Computed values

| formula | space group | method | remark | maximum zone-center phonon frequency (no LO-TO splitting) [cm⁻¹] |
|---|---|---|---|---|
| Y2CuGa | Fm-3m, #225 | PBEsol | without LO-TO splitting | 164 |
| Ga2SbBi | I-42d | PET-OMAD-S (machine-learned potential) | without LO-TO splitting | 205 |
| half-Heusler HfIrBi | - | r2SCAN | without LO-TO splitting | 158 |
| ScSbSe | P4/nmm, #129 | HSE06 | without LO-TO splitting | 247 |